Calculated properties

tetragonal LuCo₄P₂ [No. 136] | GGA-PBEsol | unit-cell volume: 165.7 Å³ | number of formula units Z: 2 | volume per atom: 11.84 Å³
orthorhombic Y₂TiO₅ [No. 62] | r2SCAN meta-GGA | unit-cell volume (Z = 4): 412.5 Å³
rhombohedral Ti₆Ni₇ [No. 166] | PET-OMat-S (machine-learned potential) | unit-cell volume (hexagonal axes, Z = 3): 514.2 Å³
ScRe2O6 [P21/c] | r2SCAN meta-GGA | unit-cell volume (18 atoms): 200.3 Å³
SnCd3S4 [P4/mmm] | DFT-LDA | unit-cell volume (Z = 1): 160.9 Å³
monoclinic Au₆In₅ [No. 12] | HSE06 hybrid DFT | unit-cell volume: 463.8 Å³ | number of formula units Z: 2
BeMg7S6Se2 [P3m1] | PET-MAD-S 1.6 (machine-learned potential) | unit-cell volume: 360.5 Å³ | number of atoms in the cell: 16
monoclinic Mg₂ZnAl₂ [No. 10] | MS0 (remark: doubtful: it relaxed to a cell whose proportions differ from the given one's by over 8%) | unit-cell volume (Z = 1): 92.11 Å³ | volume per atom: 18.42 Å³
orthorhombic Sc₈Fe₂In [No. 44] | r2SCAN meta-GGA | unit-cell volume: 466.6 Å³ | number of atoms in the cell: 22
monoclinic CaGa₂Cl₈ [No. 12] | r2SCAN+rVV10 | unit-cell volume (Z = 2): 609.4 Å³
ZnCdHgS3 [Cc] | PET-OMat-S (machine-learned potential) | unit-cell volume (Z = 4): 581.5 Å³
tetragonal CaMg₃Rh₄N₄ [No. 139] | SevenNet-l3i5 (machine-learned potential) | unit-cell volume: 320.3 Å³ | number of formula units Z: 2
orthorhombic Y₂PdAg [No. 38] | GGA-PBEsol | unit-cell volume (8 atoms): 180.9 Å³
rhombohedral ScAlO₃ [No. 148] | GGA-PBEsol | unit-cell volume (hexagonal axes): 299.9 Å³ | number of atoms in the cell: 30
trigonal SnGe [No. 164] | PET-MAD-S 1.6 (machine-learned potential) | unit-cell volume: 117.9 Å³ | number of formula units Z: 2
SeO2 [P42/mbc] | r2SCAN+rVV10 | unit-cell volume: 347.5 Å³ | number of atoms in the cell: 24